r²SCAN run on PdBeH (P4/mmm) finished: calculated E_gap = 0.00 eV
HSE06@PBE run on rutile ZnF₂, under 3 GPa finished: calculated E_gap = 6.14 eV [experiment: ZnF2 (P42/mnm) at ambient pressure: band gap 7.0 eV]
LAK run on ordered In₀.₅Al₁.₅O₃ (Cm) finished: calculated E_gap = 3.42 eV
r²SCAN+rVV10 run on TlInCl₂ (R-3m) finished: calculated E_gap = 1.84 eV
HSE06 run on orthorhombic CsPbBr₃ finished: calculated E_gap = 3.71 eV
HSE06 run on Na2W3Mo3Se6 (P-6) finished: calculated E_gap = 0.58 eV
PBE run on ordered Ge₁.₅Si₁.₅N₄ (P-6) finished: calculated E_gap = 3.23 eV
PBEsol run on PbPtCo₂O₄ (P2/m) finished: calculated E_gap = 0.00 eV
r²SCAN run on BaSn(PO4)2 (C2/m) finished: calculated E_gap = 4.80 eV [experiment: optical gap 3.65 eV (UV absorption edge, UV-Vis absorption)]
GW (G₀W₀@r²SCAN) run on Si₂B₃O₄N₃ (Cm), start: r²SCAN finished: calculated E_gap = 6.65 eV
PBE0@PBE run on antifluorite Li2Se (Fm-3m) finished: calculated E_gap = 4.44 eV
r²SCAN+rVV10 run on Na₂CoAlO₄ (P2/m) finished: calculated E_gap = 1.86 eV
HSE06 run on ordered K₁.₂₅Na₀.₇₅O (Amm2) finished: calculated E_gap = 3.00 eV
HSE06 run on Ca₃SnS₄ (Pmn2₁) finished: calculated E_gap = 1.43 eV
vdW-DF-cx run on NbVN₂ (P3m1), uniaxial [1-100] strain of -1% finished: calculated E_gap = 0.00 eV
HSEsol run on Cs₂NaP₇ (Cm) finished: calculated E_gap = 2.34 eV